HSE06 gives Cu1 S3 Tm1 Zn1 in #160 (temperature: 300) a κph at room temperature along the most thermally conductive direction, from the BTE at the HSE06 level of 4.89 W/m·K, an isotropic average of κl at room temperature in the absence of isotopic disorder (HSE06 Boltzmann transport calculation) of 4.37 W/m·K, a four-phonon scattering fraction for heat-carrying phonons at room temperature (BTE, HSE06) of 20.8 %, a κ-weighted median phonon MFP (HSE06, BTE, 300 K) of 73.4 nm, a 300 K lattice thermal conductivity (LTC) along a from the Peierls–Boltzmann equation using HSE06 of 4.89 W/m·K and a κL along b at room temperature (BTE, HSE06) of 4.89 W/m·K.
HSE06 predicts that Ba1 Cu1 S3 Sc1 in #63 (temperature: 300) has a κph at room temperature along the most thermally conductive direction, from the BTE at the HSE06 level of 4.08 W/m·K, an isotropic average of κl at room temperature in the absence of isotopic disorder (HSE06 Boltzmann transport calculation) of 2.90 W/m·K, a four-phonon scattering fraction for heat-carrying phonons at room temperature (BTE, HSE06) of 9.8 %, a κ-weighted median phonon MFP (HSE06, BTE, 300 K) of 15.0 nm, a 300 K lattice thermal conductivity (LTC) along a from the Peierls–Boltzmann equation using HSE06 of 4.08 W/m·K and a κL along b at room temperature (BTE, HSE06) of 2.14 W/m·K.
HSE06 predicts that Si1 Te1 Y2 in #166 (temperature: 300) (remark: without scattering by electrons; metallic, and in good metals electrons carry most of the heat; the lattice part leaves out scattering by electrons, so may be too high) has a κph at room temperature along the most thermally conductive direction, from the BTE at the HSE06 level of 12.98 W/m·K, an isotropic average of κl at room temperature in the absence of isotopic disorder (HSE06 Boltzmann transport calculation) of 13.18 W/m·K, a 300 K lattice thermal conductivity (LTC) along a from the Peierls–Boltzmann equation using HSE06 of 12.24 W/m·K, a κL along b at room temperature (BTE, HSE06) of 12.24 W/m·K and a BTE-predicted c-direction phonon thermal conductivity κph at room temperature in HSE06 of 12.98 W/m·K.
HSE06 predicts that Hf3 Ni3 Sc1 Te8 Tl1 in #6 has a κph at room temperature along the most thermally conductive direction, from the BTE at the HSE06 level of 1.90 W/m·K.
HSE06 gives wurtzite-stannite Cu2CdGeS4 a κph at room temperature along the most thermally conductive direction, from the BTE at the HSE06 level of 5.07 W/m·K and a HSE06 gain in phonon thermal conductivity at room temperature on removing isotope scattering of 1.01 %.
HSE06 predicts that Hf1 O4 Sn1 in #13 (temperature: 300) has a κph at room temperature along the most thermally conductive direction, from the BTE at the HSE06 level of 18.78 W/m·K, an isotropic average of κl at room temperature in the absence of isotopic disorder (HSE06 Boltzmann transport calculation) of 16.72 W/m·K, a four-phonon scattering fraction for heat-carrying phonons at room temperature (BTE, HSE06) of 2.7 %, a κ-weighted median phonon MFP (HSE06, BTE, 300 K) of 78.4 nm, a 300 K lattice thermal conductivity (LTC) along a from the Peierls–Boltzmann equation using HSE06 of 17.55 W/m·K and a κL along b at room temperature (BTE, HSE06) of 13.51 W/m·K.
HSE06 gives Se4 Tl1 Y1 in #125 a κph at room temperature along the most thermally conductive direction, from the BTE at the HSE06 level of 1.41 W/m·K.
HSE06 gives As1 Ga1 O4 in #109 (temperature: 300) a κph at room temperature along the most thermally conductive direction, from the BTE at the HSE06 level of 19.03 W/m·K, an isotropic average of κl at room temperature in the absence of isotopic disorder (HSE06 Boltzmann transport calculation) of 13.70 W/m·K, a four-phonon scattering fraction for heat-carrying phonons at room temperature (BTE, HSE06) of 6.7 %, a κ-weighted median phonon MFP (HSE06, BTE, 300 K) of 28.6 nm, a 300 K lattice thermal conductivity (LTC) along a from the Peierls–Boltzmann equation using HSE06 of 10.93 W/m·K and a κL along b at room temperature (BTE, HSE06) of 10.93 W/m·K.